Simulation summary

Within r²SCAN+rVV10, Y2PtSe4 [No. 14] is found to have a conventional cell volume of 332.4 Å³ and a number of atoms in the cell of 14.

La2MgBi [P4/mmm] was studied in r²SCAN+rVV10, where its conventional cell volume equals 125.9 Å³, its number of atoms in the cell equals 4 and its volume per atom equals 31.47 Å³.

SiGe [No. 194] was studied in DFT-LDA, where its conventional cell volume equals 68.86 Å³ and its number of formula units Z equals 2.

Ru3Ni3Ge2Si [P-62m] was studied in SG4, where its conventional cell volume (9 atoms) equals 110.8 Å³.